Simulation summary

Task: estimate the r2SCAN + spin-orbit coupling result for La3RuI3 (lanthanum ruthenium iodide) (#11) (remark: The undoped crystal's own electrons and holes change the coefficient by 10 μV/K or more up to 10²⁰ per cm³ at 300 K, up to 10²⁰ at 600 K and up to 10²¹ at 900 K, and the second set's often at heavier doping and lower temperature too. Those values hang on the overlap, and on giving electrons and holes the same relaxation time. r2SCAN can close a real gap. HSE06 gives these bands a gap of 0.14 eV).
Answer: Seebeck coefficient α at room temperature without doping 7 μV K⁻¹, Seebeck coefficient α at 600 K without doping 19 μV K⁻¹ and Seebeck coefficient α at 900 K without doping 27 μV K⁻¹